{"formula": "Pd5B2", "sg": "C2/c", "xc": "r2SCAN", "unit-cell volume (28 atoms) [Å³]": 348.3}
{"formula": "TaMoRu3Ir3", "sg": "P-6m2", "xc": "OFR2", "unit-cell volume (8 atoms) [Å³]": 114.4}
{"formula": "trigonal TiZrPtS₆", "sg": "P3m1", "xc": "r2SCAN+D3(BJ)", "unit-cell volume (Z = 1) [Å³]": 181.6, "volume per atom [Å³]": 20.17}
{"formula": "211 MAX phase Zr₂AlC", "xc": "MACE-MPA-0 (machine-learned potential)", "unit-cell volume [Å³]": 138.1, "number of formula units Z": 2}
{"formula": "tetragonal CuAg₂Au", "sg": "P4/nmm", "xc": "r2SCAN", "unit-cell volume [Å³]": 127.0, "number of formula units Z": 2, "volume per atom [Å³]": 15.88}
{"formula": "orthorhombic Ba₃SrNi₄O₈", "sg": "Imm2", "xc": "PET-OMat-S (machine-learned potential)", "unit-cell volume [Å³]": 507.8, "number of formula units Z": 2, "volume per atom [Å³]": 15.87}
{"formula": "Zn4Se3S", "sg": "P-43m", "xc": "PBE", "unit-cell volume (8 atoms) [Å³]": 181.7, "volume per atom [Å³]": 22.71}
{"formula": "La2BeNiO6", "sg": "Fm-3m", "xc": "r2SCAN+U", "unit-cell volume (40 atoms) [Å³]": 416.4}